First-principles data

Within DFT (r2SCAN), Hf1 N2 Zn1 (#156) is found to have a volume of the conventional unit cell of 48.20 Å³ and a number of formula units Z of 1.